Calculated properties

an independent-particle absorption spectrum (r2SCAN, shifted to HSE06's gap) run on clinokurchatovite (CaMgB₂O₅), gap: HSE06, wavelength: 589, thickness: 500 finished: calculated offset of the absorption edge above E_g = 0.53 eV, refractive index at 589 nm = 1.67, birefringence (λ = 589 nm) = 0.042
r²SCAN run on NbNiGe (space group Pnma), (1 0 0)-oriented surface, d_slab = 12.5 Å finished: average nearest-neighbour interatomic distance = 2.437 Å, distance between the top and bottom atomic planes of the slab = 12.22 Å, shortest interatomic distance = 2.281 Å
r2SCAN with HSE06 band edges run on wolframite-type ScNbO₄, missing Sc atom, defect formation energy minimized over growth conditions (remark: further charges may be stable) finished: energy of defect formation with the Fermi level at the gap centre = 2.68 eV
r²SCAN run on Cr₄Fe (space group C2/m) finished: volume = 12.4 Å³/atom
PBEsol+DMFT run on D03 Fe₃Ge, Co dopant on a Ge site, 1 of 8 replaced finished: largest persistent d-electron local moment in the paramagnet = 2.385 μ_B, maximum instantaneous local moment of a d shell = 2.630 μ_B
r²SCAN run on DyPt2Si2 (space group I4/mmm) finished: spectral reflectance R(λ) at 450 nm = 42 %, spectral reflectance R(λ) at 550 nm = 50 %, spectral reflectance R(λ) at 633 nm = 52 %, spectral reflectance R(λ) at 650 nm = 54 %
r²SCAN run on amorphous ZrSiO4, interstitial Cl, mean over sites, Fermi level at the valence band's top, against Cl2 molecules (remark: the same calculation in HSE06 failed its lab check; a learned potential made the glass) finished: formation energy in charge state +1 = -0.67 eV, formation energy in charge state 0 = 0.72 eV, formation energy in charge state -1 = 1.48 eV
r2SCAN+U run on RbMoO₂ (space group R-3m) finished: max. atomic moment = 1.79 μ_B, spontaneous magnetization = 0.00 T, min(E_non-FM) − E_FM = -39 meV per magnetic atom
r2SCAN and r2SCAN+rVV10 run on Sr3In2As4 (space group Pnnm) finished: ε_inf = 9.89, ionic dielectric constant ε_ion = 6.93, refractive index (RI) = 3.15, Δn = 0.188, reflectance R (hν < E_g) = 0.268, high-frequency polarizability α_∞ = 45.8 Å³ per formula unit
r2SCAN with HSE06 band edges run on Cu₂MgSiSe₂S₂ (space group Fmm2), N dopant on a S site, defect formation energy minimized over growth conditions finished: energy of defect formation with the Fermi level at the gap centre = 1.95 eV
DD-r2SCANH with spin-orbit coupling run on SrLaMgTaO₆ (space group Pc) finished: offset of the lowest direct gap above the band gap computed with DD-r²SCANH = 0.00 eV
r2SCAN, for the best-conducting or the mean polarisation run on ZrSeBr (space group Pmmn) finished: first plasmon energy E_p (best-conducting or mean polarisation) = 2.02 eV